First-principles data

Formula; Symmetry; System; Theory; Remark; Result
CuRhO2; P63/mmc, no. 194; free carriers (electrons); r2SCAN+SOC; The undoped crystal's own electrons and holes change the coefficient by 10 μV/K or more up to 10¹⁸ per cm³ at 900 K, and the second set's often at heavier doping and lower temperature too. Those values hang on the gap, and on giving electrons and holes the same relaxation time. r2SCAN usually makes a gap too narrow. HSE06 gives these bands a gap of 2.25 eV; "highest power factor over relaxation time (300 K) 20 ×10¹⁰ W/(m K² s); highest power factor over relaxation time (600 K) 58 ×10¹⁰ W/(m K² s); highest power factor over relaxation time (900 K) 98 ×10¹⁰ W/(m K² s)"
beta-plumbous oxide; -; lithium substituting for lead; HSE06; further charges may be stable; "transition level above valence band (+1/0) 0.19 eV; transition level below conduction band (+1/0) 2.76 eV; transition level above valence band (0/-1) 0.36 eV; transition level below conduction band (0/-1) 2.60 eV"
antimony selenide (100) on magnesium germanide (111); -; -; r2SCAN+rVV10; -; "work of separation 0.43 J/m²; shortest distance across 2.59 Å; interface dipole 1.13 eV"
GaCrIrO6; P42nm; -; r2SCAN+U; -; "bulk over shear modulus 2.17; longitudinal sound speed 7.10 km/s; transverse sound speed 3.79 km/s; mean sound speed 4.23 km/s; Debye temperature 583 K; minimum lattice thermal conductivity 1.7 W/(m K)"